Computed values

Calculations on SbVNbO6 (P-1) with PBE+U yield a unit cell volume of 229.5 Å³, a number of atoms in the cell of 18 and a volume per atom of 12.75 Å³.
Calculations on CmIO5 (C2/c) with DFT-r2SCAN yield a unit cell volume (28 atoms) of 408.0 Å³ and a volume per atom of 14.57 Å³.
With DFT-HSE06, we obtain for HfNbInAl (P4mm) a unit cell volume (4 atoms) of 75.67 Å³.
Calculations on NiV2O5 (P-1) with r2SCAN+U yield a unit cell volume of 355.5 Å³ and a number of formula units Z of 4.
Calculations on BaInGa3 (I-4m2) with DFT-HSE06 yield a unit cell volume of 245.0 Å³ and a number of atoms in the cell of 10.
Calculations on TaNb4Ni4P4 (I4/m) with DFT-r2SCAN yield a unit cell volume (26 atoms) of 345.5 Å³ and a volume per atom of 13.29 Å³.
With DFT-r2SCAN, we obtain for half-Heusler HfNiSn (F-43m) a unit cell volume of 224.3 Å³, a number of atoms in the cell of 12 and a volume per atom of 18.69 Å³.
With r2SCAN+rVV10, we obtain for Ag3BiSe4 (P-1) a unit cell volume of 386.4 Å³, a number of formula units Z of 2 and a volume per atom of 24.15 Å³.
Calculations on CsNa2BN2 (I4/mmm) with DFT-HSE06 yield a unit cell volume of 200.9 Å³ and a number of formula units Z of 2.
With r2SCAN+SOC, we obtain for Ba4Mg3Cd (P4/mmm) a unit cell volume of 326.6 Å³ and a number of formula units Z of 1.
With DFT-HSE06, we obtain for SrPb4Se5 (Immm) a unit cell volume (Z = 2) of 594.5 Å³.
Calculations on Ti2AgAl5 (P2) with EAM (force field) yield a unit cell volume (8 atoms) of 138.1 Å³ and a volume per atom of 17.26 Å³.
With DFT-r2SCAN, we obtain for Ti2Au2In3Ga (Fmmm) a unit cell volume of 588.1 Å³ and a number of formula units Z of 4.
With DFT-PBE, we obtain for Ag2CuAl2 (Immm) a unit cell volume (10 atoms) of 159.0 Å³.
With r2SCAN+U+rVV10, we obtain for NaMnSiO4 (Pnma) a unit cell volume of 295.1 Å³ and a number of formula units Z of 4.
Calculations on CsNaPbS2 (C2/m) with r2SCAN+rVV10 yield a unit cell volume of 667.2 Å³ and a number of formula units Z of 4.
With DFT-PBE, we obtain for Al2SeS (Pmn21) a unit cell volume of 204.0 Å³ and a number of atoms in the cell of 8.
Calculations on Li5AgCu4 (Cmmm) with HSE12 yield a unit cell volume of 287.9 Å³ and a number of atoms in the cell of 20.
With DFT-r2SCAN, we obtain for MnNi6In (P4/mmm) a unit cell volume of 95.59 Å³, a number of formula units Z of 1 and a volume per atom of 11.95 Å³.
Calculations on AuSbTe2 (R3m) with PET-OMat-S (machine-learned potential) yield a unit cell volume (hexagonal axes, 12 atoms) of 425.4 Å³.
With r2SCAN+rVV10, we obtain for Cs3RbAu6S5 (P31m) a unit cell volume (15 atoms) of 464.4 Å³.
With DFT-PBEsol, we obtain for GdZnTl (P63/mmc) a unit cell volume of 135.3 Å³ and a number of atoms in the cell of 6.
Calculations on Fe5S4 (I4/m) with MACE-MPA-0 (machine-learned potential) yield a unit cell volume (18 atoms) of 234.1 Å³.
With DFT-PBEsol, we obtain for GaCoF6 (R-3) a unit cell volume (hexagonal axes, 24 atoms) of 284.1 Å³.
Calculations on Ti4N5 (C2/m) with DFT-r2SCAN yield a unit cell volume (Z = 2) of 185.9 Å³.
Calculations on K3Na2SnP3 (Cmce) with r2SCAN+rVV10 yield a unit cell volume (72 atoms) of 1956 Å³.
Calculations on zeta-Fe2N-type W2C with DFT-r2SCAN yield a unit cell volume of 149.3 Å³ and a number of formula units Z of 4.
Calculations on RbScF2Cl2 (P4/mmm) with PET-MAD-S 1.6 (machine-learned potential) yield a unit cell volume (6 atoms) of 139.4 Å³ and a volume per atom of 23.23 Å³.
With DFT-r2SCAN, we obtain for Ag16Cu8RhO4(PO4)7 (P1) a unit cell volume of 818.6 Å³ and a number of atoms in the cell of 64.
With DFT-PBEsol, we obtain for ErHf2Zr (Pmm2) a unit cell volume of 92.08 Å³, a number of formula units Z of 1 and a volume per atom of 23.02 Å³.
With PBE+D3(BJ), we obtain for SnSiS4 (P2/m) a unit cell volume of 121.1 Å³ and a number of formula units Z of 1.
With r2SCAN-L, we obtain for SrSi2 (P63/mmc) a unit cell volume (Z = 2) of 138.7 Å³.